Simulation summary

ScMnIr4 (space group F-43m) by DFT-r2SCAN (remark: not the ground state) => total spin moment per formula unit 5.20 μB
BaHgBr2 (space group Fm-3m) by r2SCAN+rVV10 => total magnetic moment per formula unit 0.00 μB
Tl3AsS4 (space group I-43m) by r2SCAN+rVV10 => total magnetization 0.00 μB per formula unit
BaLaFeTiO6 (space group F-43m) by DFT-r2SCAN (remark: other calculations of this phase find no net moment) => magnetic moment 5.0 μB per formula unit
Na3Cu4S4 (space group C2/m) by r2SCAN+rVV10 => total magnetic moment 0.00 μB per formula unit
LaMn6GaGe5 (space group Cm) by DFT-r2SCAN => total magnetic moment per formula unit 0.00 μB
BaEuSiO4 (space group Pnma) by DFT-r2SCAN => total magnetic moment 7.0 μB per formula unit
BaCaIr2O8 (space group C2) by vdW-DF-C09 (remark: another spin order may be lower) => total spin moment 2.00 μB per formula unit
NH4NaMnP2O7·3H2O (space group Cc) by r2SCAN+U => magnetic moment per formula unit 0.00 μB
MgPo (space group R-3m) by DFT-r2SCAN => magnetic moment 0.00 μB/formula unit
Y6Cr2InN3 (space group C2/m) by DFT (LDA) (remark: not the ground state) => total magnetic moment per formula unit 8.29 μB
LiLaAu2P2 (space group P-3m1) by DFT-r2SCAN => total spin moment 0.00 μB/formula unit